r²SCAN+rVV10 run on Ta2Si (101)/W5Si3 (100) junction finished: work of separation = 3.46 J/m², shortest distance across = 2.50 Å, contact potential = -0.36 eV
r²SCAN+rVV10 run on Nb3Te (110)/Ti2InN (0001) junction finished: work of separation = 4.03 J/m², shortest distance across = 2.38 Å, contact potential = -1.33 eV
r²SCAN+rVV10 run on Ru(0001) on Li2O(111) (antifluorite structure) (remark: this method failed a lab check: a work of adhesion's change between two substrates) finished: work of separation = 0.68 J/m², work of adhesion (at most twice the metal's surface energy) = 0.68 J/m², contact angle = 142 degrees
r²SCAN+rVV10 run on 4H SiC (11-20)/Nb2O5 (100) junction finished: work of separation = 2.57 J/m², shortest distance across = 1.67 Å, interface dipole = -0.162 eV
r²SCAN+rVV10 run on I-42d MgGeP2(110) on Cmce P(010) finished: work of separation = 0.228 J/m², shortest distance across = 2.23 Å, interface dipole = 0.156 eV
r²SCAN+rVV10 run on Ta2O5 (100)–Cu3Au (111) interface (remark: this method failed a lab check: a work of adhesion's change between two substrates) finished: work of separation = 0.670 J/m², work of adhesion (at most twice the metal's surface energy) = 0.673 J/m², contact angle = 126 degrees
r²SCAN+rVV10 run on I4/mmm NbPd3(112) on P63/mmc Mg(0001), fit 2 finished: work of separation = 2.77 J/m², shortest distance across = 2.49 Å, contact potential = 1.02 eV
r²SCAN+rVV10 run on Fm-3m BaSe(100) on F-43m LuNiSb(110) finished: work of separation = 0.75 J/m², shortest distance across = 2.53 Å, interface dipole = -1.54 eV
r²SCAN+rVV10 run on Ti4O5 (101)/LuTaO4 (010) junction (remark: this method failed a lab check: work of separation) finished: work of separation = 2.73 J/m²
r²SCAN+rVV10 run on Pt (111)/Nb2GaC (0001) junction finished: work of separation = 5.98 J/m², shortest distance across = 2.52 Å, contact potential = 1.08 eV
r²SCAN+rVV10 run on Cmcm CaAg(001) on Pmc21 AlInN2(100) [wurtzite (11-20)] (remark: this method failed a lab check: work of separation) finished: work of separation = 2.31 J/m²
r²SCAN+rVV10 run on cubic ZnS (110)/TiO2 (101) [I41/amd] junction finished: work of separation = 1.00 J/m², shortest distance across = 1.99 Å, interface dipole = 0.307 eV
r²SCAN+rVV10 run on P-4m2 HgCdTe2(001) [zincblende (100)] on I4/mmm Ca4Bi2O(001) finished: work of separation = 0.650 J/m², shortest distance across = 3.03 Å, interface dipole = 0.916 eV
r²SCAN+rVV10 run on YIr2 (110)/TaRu (101) junction finished: work of separation = 4.51 J/m², shortest distance across = 2.43 Å, contact potential = -0.15 eV
r²SCAN+rVV10 run on RuSi (100)/ZnCO3 (10-14) junction finished: work of separation = 0.71 J/m², shortest distance across = 2.19 Å, interface dipole = -0.14 eV
r²SCAN+rVV10 run on Pm-3m YMg(110) on P6/mmm LaGa2(0001), fit 2 finished: work of separation = 2.59 J/m², shortest distance across = 2.78 Å, contact potential = -0.551 eV
r²SCAN+rVV10 run on Pnnm RuAs2(010) on P63/mmc AgCoO2(10-14) finished: work of separation = 1.98 J/m², shortest distance across = 2.06 Å, interface dipole = -0.77 eV
r²SCAN+rVV10 run on P-4m2 Ga2AsP(112) [zincblende (110)] on F-43m DyNiSb(110) finished: work of separation = 1.43 J/m², shortest distance across = 2.26 Å, interface dipole = 1.08 eV
r²SCAN+rVV10 run on NiAs (10-10)/InGaP2 (100) [zincblende (110)] junction (remark: this method failed a lab check: work of separation) finished: work of separation = 0.888 J/m²
r²SCAN+rVV10 run on HfO2 (010) [Pbca]/ScAlN2 (010) [wurtzite (10-10)] junction, lattice match 2 finished: work of separation = 2.01 J/m², shortest distance across = 1.96 Å, interface dipole = 2.54 eV
r²SCAN+rVV10 run on Pt3Si (11-1)/monoclinic MoO2 (10-1) junction, lattice match 3 finished: work of separation = 2.03 J/m², shortest distance across = 1.65 Å, contact potential = 0.560 eV
r²SCAN+rVV10 run on R-3c Ni3C(01-12) on P63mc AlN(10-10) (remark: this method failed a lab check: work of separation) finished: work of separation = 2.63 J/m²
r²SCAN+rVV10 run on tetragonal PbTiO3 (100)/ScPtSb (100) junction finished: work of separation = 1.42 J/m², shortest distance across = 2.04 Å, interface dipole = -0.670 eV
r²SCAN+rVV10 run on N-terminated Ta2N (0001)–Mg (0001) interface finished: work of separation = 2.36 J/m², work of adhesion (at most twice the metal's surface energy) = 1.33 J/m², contact angle = 0 degrees, spacing = 1.26 Å